According to r2SCAN+rVV10, YAg2SnCl8 (P2/m, monoclinic) has an imaginary dielectric function ε_2 (interband only) at 0.5 eV of 0.01, an imaginary dielectric function ε_2 (interband only) at 0.75 eV of 0.68, an imaginary dielectric function ε_2 (interband only) at 1 eV of 0.42, an imaginary dielectric function ε_2 (interband only) at 1.25 eV of 1.5, an imaginary dielectric function ε_2 (interband only) at 1.5 eV of 2.2 and an imaginary dielectric function ε_2 (interband only) at 2 eV of 0.37.
At the DFT (r2SCAN) level, ErZnTl (P63/mmc, hexagonal) shows an imaginary dielectric function ε_2 (interband only) at 0.5 eV of 79, an imaginary dielectric function ε_2 (interband only) at 0.75 eV of 48, an imaginary dielectric function ε_2 (interband only) at 1 eV of 20, an imaginary dielectric function ε_2 (interband only) at 1.25 eV of 23, an imaginary dielectric function ε_2 (interband only) at 1.5 eV of 23 and an imaginary dielectric function ε_2 (interband only) at 2 eV of 16.
At the DFT (r2SCAN) level, LaMgAuZn2 (Imm2, orthorhombic) shows an imaginary dielectric function ε_2 (interband only) at 3 eV of 9.0 and an imaginary dielectric function ε_2 (interband only) at 5 eV of 5.2.
According to DFT (r2SCAN), LaGaSi (I41md, tetragonal) has an imaginary dielectric function ε_2 (interband only) at 0.5 eV of 57, an imaginary dielectric function ε_2 (interband only) at 0.75 eV of 41, an imaginary dielectric function ε_2 (interband only) at 1 eV of 31, an imaginary dielectric function ε_2 (interband only) at 1.25 eV of 27, an imaginary dielectric function ε_2 (interband only) at 1.5 eV of 24 and an imaginary dielectric function ε_2 (interband only) at 2 eV of 15.
According to DFT (r2SCAN), Sc8P3NSe4 (R-3m, rhombohedral) has an imaginary dielectric function ε_2 (interband only) at 3 eV of 7.0 and an imaginary dielectric function ε_2 (interband only) at 5 eV of 9.5.
According to DFT (r2SCAN), Zr3NiIr2Al3 (P-62m, hexagonal) has an imaginary dielectric function ε_2 (interband only) at 3 eV of 17 and an imaginary dielectric function ε_2 (interband only) at 5 eV of 10.
At the DFT (r2SCAN) level, ScMo3B4 (Amm2, orthorhombic) shows an imaginary dielectric function ε_2 (interband only) at 3 eV of 16 and an imaginary dielectric function ε_2 (interband only) at 5 eV of 13.
At the DFT (r2SCAN) level, C15 CePt2 shows an imaginary dielectric function ε_2 (interband only) at 0.5 eV of 95, an imaginary dielectric function ε_2 (interband only) at 0.75 eV of 66, an imaginary dielectric function ε_2 (interband only) at 1 eV of 45, an imaginary dielectric function ε_2 (interband only) at 1.25 eV of 38, an imaginary dielectric function ε_2 (interband only) at 1.5 eV of 37 and an imaginary dielectric function ε_2 (interband only) at 2 eV of 23.